AlB4As3P2 (Fmm2)
functional: rev-vdW-DF2
unit cell volume: 772.3 Å³
number of atoms in the cell: 40

orthorhombic Ta$_2$WZrSi$_4$ (Pmm2)
functional: r2SCAN
unit cell volume (Z = 1): 129.7 Å³